DFT results

At the DFT (r2SCAN) level, ZrNbGe in I4/mmm shows a modulus of the niobium nuclear quadrupole coupling e²Qq/h of 12.9 MHz, a highest pure quadrupole resonance frequency of niobium of 1.99 MHz, a V_zz at the Ge nucleus of -1.75 ×10²¹ V/m², an electric field gradient asymmetry η at the germanium nucleus of 0.00, a modulus of the germanium nuclear quadrupole coupling e²Qq/h of 8.27 MHz and a highest pure quadrupole resonance frequency of germanium of 1.38 MHz. At the DFT (r2SCAN) level, YZnIn6 in P4/mmm, #123 shows an interband ε_2 at 3 eV of 9.9 and an interband ε_2 at 5 eV of 3.0. According to DFT (r2SCAN), Ca4Pd4ZnHg in C2/m, #12 has a minimum optical phonon frequency ω_min at the Γ point (imaginary modes negative) of 44.36 cm⁻¹. At the DFT (r2SCAN) level, Y2Pt2Cu in Immm shows an orbital-resolved DOS at E_F for Y 4d (eV⁻¹ per Y atom) of 0.68, an orbital-resolved DOS at E_F for Pt 5d (eV⁻¹ per Pt atom) of 0.13 and an orbital-resolved DOS at E_F for Cu 3d (eV⁻¹ per Cu atom) of 0.084. According to DFT (r2SCAN), a neutral Pt-on-Au antisite (PtAu) in Sc3Pt2Au in P4/mmm, #123 (24-atom cell, from the pure elements) has a formation energy of -0.76 eV. At the DFT (r2SCAN) level, Ba2TaO5 in Pnma, #62 shows a net μ_spin (SOC) of 1.00 μB per formula unit. According to DFT (r2SCAN), CdAl4As4Se in R3m has a total magnetic moment per atom of 0.00 μ_B/atom. According to DFT (PBEsol), Ta3W2Mo in P3m1, #156 has an intrinsic resistivity at 300 K of 6.9 uOhm cm. At the SevenNet-l3i5 (machine-learned potential) level, Ba4Mg3ZnGe4 in I-42m, #121 shows a polycrystalline shear modulus in the Voigt-Reuss-Hill approximation of 14.55 GPa, a Hill-averaged Young's modulus of 36.59 GPa, a maximum zone-centre phonon frequency ω_max of the modelled cell of 207.3 cm⁻¹, an energy relative to the composition-weighted average of BaMgGe and BaZnGe in their P4/nmm forms of 6.761 meV atom⁻¹, a Poisson's ratio (Voigt–Reuss–Hill average) of 0.258 and an isotropic aggregate V_P of 3.106 km s⁻¹. According to r²SCAN+rVV10, K4SrP2S8 in Ibam, #72 has a K 3p orbital occupancy per atom of 6.0, a centroid of the occupied K 3p PDOS (E_VBM = 0) of -13.02 eV, a P 3p orbital occupancy per atom of 2.8, a S 3p orbital occupancy per atom of 4.9 and a centroid of the occupied S 3p PDOS (E_VBM = 0) of -1.85 eV. According to hybrid DFT (HSE06), K3Mg2Cl6F in I4/mmm, #139 has a calculated smallest direct gap of 6.72 eV and a calculated band gap in the presence of spin-orbit coupling of 6.52 eV. At the r²SCAN+U level, tavorite LiNi(SO4)F shows a F 2p orbital occupancy per atom of 5.8 and a centroid of the occupied F 2p PDOS (E_VBM = 0) of -3.13 eV.